Task: estimate the r2SCAN meta-GGA result for Mn5B3 [No. 140].
Answer: maximum local magnetic moment 2.22 Bohr magnetons, saturation magnetization 1.38 T, Fermi-level spin polarization magnitude 35 % and lowest energy among non-FM spin configurations, referenced to FM 59 meV per magnetic atom

Task: estimate the HSE06 hybrid DFT result for Sm2(CN2)NCl [No. 65] (remark: 4f levels left out).
Answer: calculated smallest valence-to-conduction band separation at the same k-point 3.48 eV

Task: estimate the r2SCAN meta-GGA result for AgCrF7 [Pnma].
Answer: mean atoms-in-molecules (AIM) basin volume for Ag 14.7 Å3, mean atoms-in-molecules (AIM) basin volume for Cr 5.8 Å3 and mean atoms-in-molecules (AIM) basin volume for F 14.7 Å3

Q: What does r2SCAN meta-GGA give for Dy [Im-3m]?
A: The reflectance at 450 nm is 49 %, the reflectance at 550 nm is 46 %, the reflectance at 633 nm is 44 % and the reflectance at 650 nm is 44 %.

Task: estimate the r2SCAN+rVV10 result for NbIrSe4 [No. 8].
Answer: 44 component of the elastic stiffness tensor in Voigt notation 45.4 GPa, 55 component of the elastic stiffness tensor in Voigt notation 15.5 GPa, 66 component of the elastic stiffness tensor in Voigt notation 25.6 GPa, 15 component of the elastic stiffness tensor in Voigt notation -0.5 GPa, 25 component of the elastic stiffness tensor in Voigt notation -9.4 GPa and 35 component of the elastic stiffness tensor in Voigt notation -37.8 GPa

Q: What does r2SCAN meta-GGA give for CuNiS4 [No. 14]?
A: The ρ is 4.43 g/cm^3, the formation energy with respect to competing phases is 7 meV/atom, the energy of cohesion is 3.70 eV atom⁻¹ and the DOS(E_F) is 0.30 per eV per atom.

Task: estimate the r2SCAN meta-GGA result for Y2Ni3PdGe4 [No. 115].
Answer: C_abs/V of a small sphere in water (400–700 nm) 21 μm²/μm³ and C_abs/V of a small sphere in water (700–1350 nm) 6.5 μm²/μm³

Q: What does r2SCAN meta-GGA give for BaMgIn2Ga [No. 119]?
A: The resistivity × MFP, worst axis is 39.6 ×10⁻¹⁶ Ω m².

Q: What does r2SCAN+D4 give for AlCu [No. 191] (ε_[1-100] = +2.4%, uniaxial)?
A: The electronic density of states near the Fermi level (within about 0.2 eV) is 0.281 states/eV per atom and the σ (uniaxial, tension positive) is 3.353 GPa.

Task: estimate the r2SCAN meta-GGA result for ZnV2Te2O10 [No. 2] (300 K).
Answer: phonon thermal conductivity in the a direction inside one 100 nm grain 2.0 W/(m K), b-axis κ_ph within one 100 nm crystallite 3.0 W/(m K) and κ_L along c in a single 100 nm grain 2.2 W/(m K)

Task: estimate the SCAN+rVV10 result for the (001) surface of AgAuTe [C2/m] (22.2 Å film).
Answer: electronic density of states near the Fermi level (within about 0.2 eV) 0.155 states/eV per atom

Task: estimate the r2SCAN + spin-orbit coupling result for C4H4CuN3O3 [No. 62].
Answer: VB spin splitting 0.00 meV, valence-band spin-splitting strength α_v 0.00 eV Å, spin splitting Δ_CB 0.00 meV and conduction-band spin-splitting coefficient α 0.00 eV Å

Q: What does evGW0@r2SCAN give for Sr5AsP7 [No. 8]?
A: The calculated smallest direct gap is 2.118 eV.

Q: What does r2SCAN meta-GGA give for BaPbSO6 [No. 149]?
A: The effective mass of electrons is 0.48 m_0.

Task: estimate the rMS-RPBEl result for V2CuAl [P4/mmm].
Answer: formation energy from the elements -0.17 eV atom⁻¹

Q: What does r2SCAN+rVV10 give for Pm-3m YPd3(111) on Fm-3m Al(111)?
A: The work of separation W_sep is 3.07 J m-2, the shortest nearest-neighbour distance across the interface is 2.39 Å and the work function of YPd3 minus that of Al is 0.01 eV.

Task: estimate the r2SCAN meta-GGA result for Zr2TiZn [No. 123] (remark: doubtful: it relaxed to a cell whose proportions differ from the given one's by over 8%).
Answer: calculated band-gap energy 0.00 eV

Q: What does r2SCAN+rVV10 give for La8SiSe4S3 [No. 166]?
A: The C_abs/V of a small sphere in water (400–700 nm) is 22 μm²/μm³ and the C_abs/V of a small sphere in water (700–1350 nm) is 22 μm²/μm³.

Task: estimate the r2SCAN meta-GGA result for Y2Hf2N3 [C2/m].
Answer: 46 component of the elastic stiffness tensor in Voigt notation 1.9 GPa

Q: What does r2SCAN+U give for NiSeO4 [No. 63]?
A: The r2SCAN+U BTE phonon MFP at 50% thermal conductivity accumulation at 300 K is 38.4 nm and the Γ_4ph/Γ_total of heat-carrying phonons at 300 K (r2SCAN+U, BTE) is 4.2 %.

Task: estimate the r2SCAN meta-GGA result for NdOs4B4 [P42/n].
Answer: formation energy from the elements -0.43 eV atom⁻¹

Task: estimate the SCAN+rVV10 result for a (100) film of NbPt (about 9 Å thick, with V for the outermost Nb).
Answer: net spin moment 0.44 μ_B/atom

Q: What does optB86b-vdW give for AuInBiAs [P-3m1]?
A: The ρ is 7.25 g/cm^3, the formation energy with respect to competing phases is 347 meV/atom and the DOS(E_F) is 0.25 per eV per atom.

Q: What does r2SCAN meta-GGA give for Pd3Bi2Te2 [No. 12]?
A: The ⟨q_Bader⟩(Pd) is -0.32 e, the ⟨q_Bader⟩(Bi) is 0.55 e and the ⟨q_Bader⟩(Te) is -0.08 e.